Computed values

Ag2MgF4 (I4/mmm) by DFT-r2SCAN => elastic constant (C11) 129 GPa, elastic constant (C12) 44.9 GPa, elastic constant (C13) 60.3 GPa, elastic constant (C33) 140 GPa, elastic constant (C44) 1.9 GPa, elastic constant (C66) 26.7 GPa
monoclinic Cu2ZnSiTe2S2 (C2) by DFT-r2SCAN => elastic constant (C46) 2.6 GPa
tetragonal Sc4RhIn3 (P4/mmm) by DFT-r2SCAN => elastic constant (C11) 124 GPa, elastic constant (C12) 51.5 GPa, elastic constant (C13) 69.6 GPa, elastic constant (C33) 109 GPa, elastic constant (C44) 58.1 GPa, elastic constant (C66) 46.0 GPa
monoclinic MgMnO(PO4) (Cc) by r²SCAN+U and HSE06 => elastic constant (C44) 58.0 GPa, elastic constant (C55) 64.9 GPa, elastic constant (C66) 63.5 GPa, elastic constant (C15) 18.3 GPa, elastic constant (C25) 32.5 GPa, elastic constant (C35) -17.2 GPa
monoclinic YMg11Pt (C2/m) by DFT-r2SCAN => elastic constant (C11) 96.2 GPa, elastic constant (C12) 24.8 GPa, elastic constant (C13) 23.5 GPa, elastic constant (C22) 81.1 GPa, elastic constant (C23) 42.4 GPa, elastic constant (C33) 84.7 GPa
monoclinic La2Ni2Ge (C2/c) by DFT-r2SCAN => elastic constant (C11) 116 GPa, elastic constant (C12) 68.4 GPa, elastic constant (C13) 56.5 GPa, elastic constant (C22) 116 GPa, elastic constant (C23) 73.1 GPa, elastic constant (C33) 125 GPa
monoclinic Eu2Mg3H10 (C2/m) by DFT-r2SCAN => elastic constant (C11) 98.2 GPa, elastic constant (C12) 19.5 GPa, elastic constant (C13) 26.1 GPa, elastic constant (C22) 90.8 GPa, elastic constant (C23) 33.1 GPa, elastic constant (C33) 72.2 GPa
monoclinic Pd3PtGe4 (Pm) by DFT-r2SCAN => elastic constant (C44) 65.2 GPa, elastic constant (C55) 85.7 GPa, elastic constant (C66) 73.2 GPa, elastic constant (C15) 0.3 GPa, elastic constant (C25) 1.7 GPa, elastic constant (C35) 1.0 GPa
tetragonal Ba3Cu2Zn (P4/mmm) by DFT-r2SCAN => elastic constant (C11) 43.3 GPa, elastic constant (C12) 15.6 GPa, elastic constant (C13) 15.6 GPa, elastic constant (C33) 43.0 GPa, elastic constant (C44) 11.4 GPa, elastic constant (C66) 13.6 GPa
tetragonal BaIr2Ge2 (I4/mmm) by DFT-r2SCAN => elastic constant (C11) 192 GPa, elastic constant (C12) 68.6 GPa, elastic constant (C13) 52.0 GPa, elastic constant (C33) 69.6 GPa, elastic constant (C44) 49.0 GPa, elastic constant (C66) 83.1 GPa
C3H6N2O4 (P21/c) by r²SCAN+rVV10 => elastic constant (C46) -1.2 GPa
Y3IrAl3SnSi (P-6) by DFT-r2SCAN => elastic constant (C11) 161 GPa, elastic constant (C12) 49.9 GPa, elastic constant (C13) 64.8 GPa, elastic constant (C33) 201 GPa, elastic constant (C44) 94.9 GPa
Ba2MnZrTe5 (Cmc21) by r²SCAN+rVV10 => elastic constant (C11) 69.1 GPa, elastic constant (C12) 22.0 GPa, elastic constant (C13) 27.9 GPa, elastic constant (C22) 41.4 GPa, elastic constant (C23) 23.9 GPa, elastic constant (C33) 47.1 GPa
orthorhombic CrMnZn (Imm2) by DFT-r2SCAN => elastic constant (C11) 137 GPa, elastic constant (C12) 98.1 GPa, elastic constant (C13) 37.2 GPa, elastic constant (C22) 124 GPa, elastic constant (C23) 58.3 GPa, elastic constant (C33) 191 GPa
monoclinic La6Sb3P2Te (C2/m) by r²SCAN+rVV10 => elastic constant (C46) -9.9 GPa
SrCaSi2P4 (I-4) by DFT-r2SCAN (remark: elastically unstable) => elastic constant (C11) 144 GPa, elastic constant (C12) 57.5 GPa, elastic constant (C13) 40.5 GPa, elastic constant (C33) 55.4 GPa, elastic constant (C44) 29.8 GPa, elastic constant (C66) 1.6 GPa